DFT results

* LaPd6Cu6 (space group #71): r2SCAN conventional cell volume (Z = 2) 379.1 Å³, volume per atom 14.58 Å³
* LaGe (lanthanum monogermanide) (space group #63): r2SCAN conventional cell volume 216.3 Å³, number of atoms in the cell 8
* NaSrSb (space group Pnma): r2SCAN conventional cell volume (Z = 4) 384.6 Å³
* HgZn15Ga2Al2S16Cl12 (space group #81): r2SCAN+rVV10 conventional cell volume 1048 Å³, number of formula units Z 1